zirconium nickel phosphide (ZrNiP) (#187) | PBEsol | elastic Debye temperature θ$_D$: 530.8 K
NiAs-type PtSn (#194) | AM05 | elastic Debye temperature θ$_D$: 217.7 K
Ti-Al compound TiAl$_7$ (#225) | HSE06 (remark: doubtful) | elastic Debye temperature θ$_D$: 428.8 K
Au-Pd-Ni-In compound Au$_2$Pd$_3$NiIn$_2$ (#38) | PBEsol | elastic Debye temperature θ$_D$: 260.1 K